Simulation summary

Ba3Pd2Tl in P-3m1 by r2SCAN -> total magnetic moment 0.00 μB per formula unit
GeSe3Sn in Cmc21 by r²SCAN+rVV10 -> total magnetic moment 0.00 μB per formula unit
PdPt12V3 in P4/mmm by r2SCAN -> total magnetic moment 0.00 μB per formula unit
Bi2CeLi3 in P-3m1 by mTASK (remark: other calculations of this phase find no net moment) -> total magnetic moment 1.00 μB per formula unit
BeCl3Cs in R-3c by r²SCAN+rVV10 -> total magnetic moment 0.00 μB per formula unit
A15 GeNb3 by r2SCAN (remark: the magnetic order is undecided) -> total magnetic moment 0.54 μB per formula unit
BaO3Se in P21/m by HSE06+D3 -> total magnetic moment 0.00 μB per formula unit
Ba3Fe2O9Pb in P-3m1 by M06-SX (remark: not the ground state) -> total magnetic moment 8.00 μB per formula unit
Pu3PbB in Pm-3m by r2SCAN -> total magnetic moment 15.70 μB per formula unit
Li2AuSb in F-43m by r²SCAN+rVV10 -> total magnetic moment 0.00 μB per formula unit
As2BaGe6In2 in P63/mmc by r2SCAN -> total magnetic moment 0.00 μB per formula unit
AlBr6NaRb2 in Fm-3m by HSE06 -> total magnetic moment 0.00 μB per formula unit
Ca3NaS3Si in I-43m by r2SCAN -> total magnetic moment 0.00 μB per formula unit
CuKRbSe4V in C2/c by r²SCAN+rVV10 -> total magnetic moment 0.00 μB per formula unit
BGaMn2 in Pmn21 by LDA (remark: another spin order may be lower) -> total magnetic moment 3.31 μB per formula unit
CoTi in P4/nmm by rSCAN (remark: another spin order may be lower) -> total magnetic moment 1.34 μB per formula unit
Be2SeTe in I-42d by r²SCAN+rVV10 -> total magnetic moment 0.00 μB per formula unit
AlAu2Mn in Fm-3m by r2SCAN -> total magnetic moment 4.13 μB per formula unit
Ni4Ta in I4/m by r2SCAN -> total magnetic moment 0.34 μB per formula unit
H6P2SSe in P21 by r²SCAN+D4 -> total magnetic moment 0.00 μB per formula unit
UWB4 in Pbam by r2SCAN (remark: the magnetic order is undecided) -> total magnetic moment 1.90 μB per formula unit
Na2Co5Ge4O14 in P-1 by PBE+U (remark: another spin order may be lower) -> total magnetic moment 3.0 μB per formula unit
CaF6Mn in Fm-3m by r2SCAN (remark: other calculations of this phase find no net moment) -> total magnetic moment 3.00 μB per formula unit
Mg5Mn2O8 in Immm by r²SCAN+U -> total magnetic moment 0.00 μB per formula unit
CaGa4Sm in F-43m by r2SCAN (remark: 4f moments left out) -> total magnetic moment 0.00 μB per formula unit
YRh2In in Fm-3m by r2SCAN -> total magnetic moment 0.00 μB per formula unit
Rb2AlF5 in P4/mmm by rev-vdW-DF2 -> total magnetic moment 0.00 μB per formula unit
AsMn7Mo8O48Sr16 in P1 by r²SCAN+U -> total magnetic moment 0.00 μB per formula unit
Al3O4 in C2/c by r²SCAN+rVV10 -> total magnetic moment 0.00 μB per formula unit
CrMoW2 in P4/mmm by r2SCAN -> total magnetic moment 0.09 μB per formula unit
Ti12In3Sn in Pmmm by r2SCAN -> total magnetic moment 13.87 μB per formula unit
La4O2Si in R-3m by r²SCAN+rVV10 (remark: the magnetic order is undecided) -> total magnetic moment 0.99 μB per formula unit